First-principles data

formula; space group; case; theory; remark; result; experimental value
MoReS2Te2; Imm2, no. 44; +1.6% (001) biaxial strain; SevenNet-0 (machine-learned potential); -; "strain-induced change in total energy 1.389 meV/atom; direction-averaged in-plane stress σip (positive for tension) 0.569 GPa"; -
Sr3MgSiN4; Pnna, no. 52; -; HSE06 hybrid DFT; -; calculated band gap 2.54 eV; -
Pd9Ag2Sn; P4/mmm, no. 123; -; r2SCAN meta-GGA; -; bulk resistivity times mean free path along the axis where the product is largest 13.9 ×10⁻¹⁶ Ω m²; -
Cs2LiAuF6; I4/mmm; +4.5% shear strain between [110] and [001]; DD-r²SCANH; -; calculated band gap 6.16 eV; -
AlB2-type chromium diboride(10-11) slab; -; t_film = 3.9 Å; TM; -; electron work function 5.17 eV; CrB2 (P6/mmm): work function 3.36 eV (probably effective work function, thermionic emission)
C6H4S4; P-1, no. 2; at a pressure of 0.5 GPa; rVV10; -; softest optical mode frequency at q = 0 (negative if unstable) 27.47 cm⁻¹; -
Mo2BGa; P6_3/mmc, no. 194; -; DFT-LDA; doubtful: it includes the strain energy of another functional's geometry; formation energy -0.30 eV/atom; -
Ba2HfO4; I4/mmm, no. 139; V_O; the study of a defect in DD-RSH-CAM (on r²SCAN+rVV10's structures); -; "DD-RSH-CAM energy separation between the deepest defect level and the nearer of the VBM and CBM 2.43 eV; anion-vacancy donor transition level below EC calculated with DD-RSH-CAM 1.11 eV"; -
BaPbMnZn2As2O2; I4mm; -; DFT (PBEsol); -; formation energy -0.95 eV/atom; -
MnPdAl2(110) slab; P4/mmm, no. 123; t_film = 8.0 Å; vdW-DF-C09; -; magnetization M 0.66 μB/atom; -
ScAgSn; P6_3mc, no. 186; -; r2SCAN meta-GGA; -; "plasma frequency 1.83 eV; root-mean-square Fermi velocity 4.09 ×10⁵ m/s; product of resistivity and mean free path 66.4 ×10⁻¹⁶ Ω m²; lowest plasma frequency ωp 1.31 eV; largest intraband plasma frequency 2.04 eV; product of bulk resistivity and mean free path (ρ0λ) along the optimal axis 54.9 ×10⁻¹⁶ Ω m²"; -
Sc6PdAl5; Cmmm, no. 65; -; r2SCAN meta-GGA; -; "principal component of the electric field gradient at the palladium site -1.34 ×10²¹ V/m²; electric field gradient asymmetry η at the palladium nucleus 0.12; absolute value of eQV_zz/h at the palladium nucleus 21.4 MHz; highest zero-field quadrupole resonance frequency of the Pd nuclei 6.41 MHz"; -
Zn4MnS5; Cm, no. 8; -; r2SCAN meta-GGA; -; "energy above the hull (EAH) 10 meV/atom; cohesion energy 3.39 eV/atom; volumetric mass density 3.96 g/cm³"; -
rutile MgF2; P42/mnm; -; r²SCAN+D3; -; calculated min. direct gap 8.14 eV; band gap 12.2 eV
Fm-3m LuS(100) on P-4m2 AlInAs2(001) [zincblende (100)]; -; -; r²SCAN+rVV10; this method failed a lab check: work of separation; ideal work of separation (W_sep) 1.20 J m-2; -
Y2Ir2Al; Immm, no. 71; -; r2SCAN meta-GGA; -; "Y 4d projected DOS at the Fermi level (states/eV per Y atom) 0.46; Ir 5d projected DOS at the Fermi level (states/eV per Ir atom) 0.28; Al 3p projected DOS at the Fermi level (states/eV per Al atom) 0.42"; -
Cs3KMg2F9; P-3m1, no. 164; -; r2SCAN meta-GGA; -; "plasma frequency 0.61 eV; root-mean-square Fermi velocity 0.53 ×10⁵ m/s; product of resistivity and mean free path 75.7 ×10⁻¹⁶ Ω m²; lowest plasma frequency ωp 0.46 eV; largest intraband plasma frequency 0.67 eV; product of bulk resistivity and mean free path (ρ0λ) along the optimal axis 64.9 ×10⁻¹⁶ Ω m²"; -
ScAlO3 (scandium orthoaluminate); P2_1/m, no. 11; -; r2SCAN meta-GGA; -; formation energy -3.55 eV/atom; -
ternesite (calcium silicosulfate); -; for T = 300 K; r2SCAN meta-GGA; -; "median mean free path of heat-carrying phonons 3.7 nm; κ-weighted median phonon speed 2.3 km s⁻¹; median τ of heat-carrying phonons 1.6 ps"; -
Ba2ThUS6; P2_1/c, no. 14; -; r²SCAN+rVV10; -; formation energy -2.24 eV/atom; -
ordered Ba0.2Sr0.8Te; I4/mmm, no. 139; for T = 300 K; r²SCAN+rVV10; -; "κL ∥ a (within one 100 nm grain) 5.6 W/m-K; b-axis lattice thermal conductivity of a single 100 nm grain 5.6 W/m-K; c-axis lattice thermal conductivity of a single 100 nm grain 2.9 W/m-K"; -
CaZn10Al2; Fmmm; -; r2SCAN meta-GGA; -; V/N 15.8 Å³/atom; -
SiO2 (100) (I-42d) grown on cubic GaSb (110); -; -; r²SCAN+rVV10; -; shortest nearest-neighbour distance across the interface 1.84 angstrom; -
FeNi3Zn2; P4/mmm, no. 123; -; r2SCAN meta-GGA; -; "plasma frequency 4.80 eV; root-mean-square Fermi velocity 4.31 ×10⁵ m/s; product of resistivity and mean free path 10.6 ×10⁻¹⁶ Ω m²; lowest plasma frequency ωp 4.51 eV; largest intraband plasma frequency 4.94 eV; product of bulk resistivity and mean free path (ρ0λ) along the optimal axis 9.26 ×10⁻¹⁶ Ω m²"; -